Calculated properties

Task: estimate the HSEsol result for KYSnS4 (P-1).
Answer: magnetic moment 0.0 μB/atom

Task: estimate the r2SCAN with HSE06's shift result for non-crystalline Ge46Te54 (remark: a learned potential made the glass).
Answer: refractive index at 1550 nm 4.768

Task: estimate the r2SCAN with HSE06 band edges result for lutetium on the tantalum site in LuTaO4 (lutetium tantalate) (I41/a) (remark: further charges may be stable).
Answer: emission width at 300 K (electron capture at charge -1) 0.64 eV

Q: What does r2SCAN+rVV10 give for YSbAs2 (Pm)?
A: The electrons per atom (filled shells, As 4p) is 3.8 and the band centre from the Fermi level (filled shells, As 4p) is -2.88 eV.

Task: estimate the r2SCAN meta-GGA result for FeRh2Cu2 (R-3m).
Answer: interband ε2 (3 eV) 15 and interband ε2 (5 eV) 6.3

Task: estimate the r2SCAN with HSE06 band edges result for an oxygen-site vacancy in CaSb10O10S6 (C2/c) (Wyckoff site 8f, x = 0.02, y = 0.17, z = 0.48, optimal growth conditions for forming this defect) (remark: further charges may be stable; The perfect crystal gains by a distortion that a defect or a carrier set off in another calculation, so it is probably unstable at 0 K, and these numbers are for the undistorted form).
Answer: formation energy with Fermi level at valence band top (charge +2) -1.18 eV, formation energy with Fermi level at valence band top (charge +1) 0.14 eV and formation energy with Fermi level at valence band top (charge 0) 1.18 eV

Task: estimate the r2SCAN shifted to the HSE06 gap result for Zn3Ga2Cr12S24 (I-4m2).
Answer: refractive index at 589 nm (across c) 3.26 and refractive index at 589 nm (along c) 3.21

Task: estimate the r2SCAN meta-GGA result for Mn2SiSe4 (Pnma) (at T = 600 K).
Answer: lattice thermal conductivity 1.0 W/(m K), isotopically pure lattice thermal conductivity 1.0 W/(m K), lattice thermal conductivity in 100 nm grains 0.90 W/(m K), lattice thermal diffusivity 0.58 mm²/s, isochoric heat capacity 1.77 MJ/(m³ K) and heat capacity weighted anharmonic linewidth percent of frequency 6.0